DFT results

Crystal, Symmetry, experimental value, Method, Calculated VBM–CBM gap [eV]
chalcopyrite CdSnP2, I-42d, band gap = 1.17 eV (chalcopyrite), DFT (PBEsol), 0.37